Calculated properties

CsNaZrO₃ (#107) / DFT-r2SCAN / volume of the unit cell 201.5 Å³ / number of atoms in the cell 12 / volume per atom 16.79 Å³
CuFe₂CrS₅ (#62) / DFT-r2SCAN / unit cell volume (Z = 4) 670.0 Å³